Compound & Space group & Case & Theory & Remark & Result \\
\hline
CsSnSe3 & P-1 & Br_Se defect, 2i Wyckoff site with reduced coordinates (0.34, 0.21, 0.95) & r²SCAN+rVV10 with HSE06 band edges & - & no. of unpaired e⁻ (charge +1) 0.00; no. of unpaired e⁻ (charge 0) 1; no. of unpaired e⁻ (charge -1) 0.00 \\
Ca2P2S6 & P21/c & V_S defect, 4e site (0.27, 0.69, 0.95) & r²SCAN with HSE06 band edges & further charges may be stable & no. of unpaired e⁻ (charge +2) 0.00; no. of unpaired e⁻ (charge +1) 1; no. of unpaired e⁻ (charge 0) 0.00 \\
ordered AgAlTe1.5S0.5 & C2 & S_Al defect & r²SCAN+rVV10 with HSE06 band edges & further charges may be stable & no. of unpaired e⁻ (charge 0) 1; no. of unpaired e⁻ (charge -1) 0.00; no. of unpaired e⁻ (charge -2) 1; no. of unpaired e⁻ (charge -3) 0.00 \\
Li3AlF6 & Pna21 & interstitial Li & r²SCAN with HSE06 band edges & further charges may be stable & no. of unpaired e⁻ (charge +1) 0.00; no. of unpaired e⁻ (charge 0) 1 \\
ordered Cu3Ta0.5Nb0.5Se4 & F-43m & Cu_Nb defect & r²SCAN with HSE06 band edges & - & no. of unpaired e⁻ (charge +1) 1; no. of unpaired e⁻ (charge -1) 3; no. of unpaired e⁻ (charge -2) 2 \\
Ba2GaNbO6 & Fm-3m & La_Ba defect & r²SCAN with HSE06 band edges & further charges may be stable & no. of unpaired e⁻ (charge +1) 0.00; no. of unpaired e⁻ (charge 0) 1 \\
Mg3ZnS4 & P-43m & Li on Mg's site & r²SCAN with HSE06 band edges & - & no. of unpaired e⁻ (charge +1) 0.00; no. of unpaired e⁻ (charge 0) 1; no. of unpaired e⁻ (charge -1) 0.00 \\
tetragonal SrTiO3 & I4/mcm & V_Ti defect & r²SCAN with HSE06 band edges & further charges may be stable; By its imaginary polar vibration the perfect crystal would distort at 0 K, and these numbers are for the undistorted form & no. of unpaired e⁻ (charge +2) 0.00; no. of unpaired e⁻ (charge +1) 1; no. of unpaired e⁻ (charge -4) 0.00 \\
In2TeSe4 & I4/m & V_In defect & r²SCAN+rVV10 with HSE06 band edges & - & no. of unpaired e⁻ (charge +1) 0.00; no. of unpaired e⁻ (charge 0) 1; no. of unpaired e⁻ (charge -1) 2 \\
CaPt3O6 & Cmmm & Cl_O defect, Wyckoff position 8p at (0.21, 0.37, 0) & r²SCAN with HSE06 band edges & further charges may be stable & no. of unpaired e⁻ (charge +1) 0.00; no. of unpaired e⁻ (charge 0) 1 \\
tetragonal zircon BiVO4 & - & Cl_O defect & r²SCAN with HSE06 band edges & further charges may be stable & no. of unpaired e⁻ (charge +1) 0.00; no. of unpaired e⁻ (charge 0) 1 \\
α-BiTaO4 & - & W_Ta defect & r²SCAN with HSE06 band edges & further charges may be stable & no. of unpaired e⁻ (charge +1) 0.00; no. of unpaired e⁻ (charge 0) 1; no. of unpaired e⁻ (charge -1) 0.00 \\
La3YO6 & R-3 & V_Y defect, Wyckoff position 3a (0, 0, 0) & r²SCAN with HSE06 band edges & further charges may be stable & no. of unpaired e⁻ (charge +3) 0.00; no. of unpaired e⁻ (charge +2) 1; no. of unpaired e⁻ (charge +1) 0.00; no. of unpaired e⁻ (charge 0) 1; no. of unpaired e⁻ (charge -3) 0.00 \\
wurtzite ZnS & P63mc & Fe on Zn's site & r²SCAN with HSE06 band edges & - & no. of unpaired e⁻ (charge +1) 5; no. of unpaired e⁻ (charge 0) 4; no. of unpaired e⁻ (charge -1) 3 \\
AgCuCdGeSe4 & I-4 & Ge vacancy & r²SCAN+rVV10 with HSE06 band edges & - & no. of unpaired e⁻ (charge -1) 3; no. of unpaired e⁻ (charge -2) 2 \\
orthorhombic Bi2SiO5 & Cmc21 & N_O defect, Wyckoff position 4a (0, 0.48, 0.7) & r²SCAN with HSE06 band edges & - & no. of unpaired e⁻ (charge +3) 0.00; no. of unpaired e⁻ (charge +1) 0.00; no. of unpaired e⁻ (charge 0) 1; no. of unpaired e⁻ (charge -1) 0.00 \\